compound & space group & method & result \\
\hline
Ga$_2$PdSc & Cmcm, orthorhombic & r²SCAN & C$_{44}$ 68.3 GPa; C$_{55}$ 83.1 GPa; C$_{66}$ 39.3 GPa \\
GaCoMn$_4$N$_2$ & P$\bar{6}$m2, hexagonal & r²SCAN & C$_{11}$ 196 GPa; C$_{12}$ 59.1 GPa; C$_{13}$ 51.0 GPa; C$_{33}$ 235 GPa; C$_{44}$ 78.5 GPa \\
Y5AgTe4 & I4/m & r²SCAN+rVV10 & C$_{11}$ 131 GPa; C$_{12}$ 38.3 GPa; C$_{13}$ 18.3 GPa; C$_{33}$ 164 GPa; C$_{44}$ 20.9 GPa; C$_{66}$ 35.2 GPa \\
CoGaSn & C2/m & r²SCAN & C$_{11}$ 236 GPa; C$_{12}$ 72.7 GPa; C$_{13}$ 66.6 GPa; C$_{22}$ 130 GPa; C$_{23}$ 72.0 GPa; C$_{33}$ 144 GPa \\